Computed values

Task: estimate the r2SCAN+rVV10 result for rhombohedral double perovskite Sr2CrOsO6.
Answer: ΔEf -2.49 eV/atom

Q: What does GGA-PBE give for Ge1 Ti1 W1 (R3m)?
A: The ΔEf is 0.16 eV/atom.

Task: estimate the r2SCAN meta-GGA result for Cr1 O6 Ra1 Sb1 Sr1 (F-43m).
Answer: ΔEf -2.45 eV/atom

Task: estimate the r2SCAN+U result for RbCrF3 (P-62m).
Answer: ΔEf -2.79 eV/atom

Task: estimate the SevenNet-0 (machine-learned potential) result for Ge1 O4 Si1 (Cmmm).
Answer: ΔEf -2.13 eV/atom

Q: What does r2SCAN+rVV10 give for Ba1 Te4 Th1 (P21)?
A: The ΔEf is -1.48 eV/atom.

Task: estimate the r2SCAN meta-GGA result for Mg1 Ni1 Sn1 (F-43m).
Answer: ΔEf -0.25 eV/atom

Task: estimate the r2SCAN meta-GGA result for In2 Mg3 N1 (R-3m).
Answer: ΔEf -0.42 eV/atom